Simulation summary

## SiSSe (P2, No. 3), with the lattice vectors of GeSSe
HSE06+D3(BJ) results
calculated energy gap: 1.54 eV

## Sr₂NbO₄ (I4/mmm, No. 139)
DFT-r2SCAN results
ε′(633 nm): 2.0
imaginary part of the relative permittivity at 633 nm: 0.61